Computed values

formula & symmetry & method & mean Bader basin volume (Y) [Å³] & mean Bader basin volume (Pt) [Å³] & mean Bader basin volume (Cu) [Å³] \\
\hline
YPt3Cu2 & P6/mmm, no. 191 & r2SCAN & 15.5 & 20.3 & 12.0 \\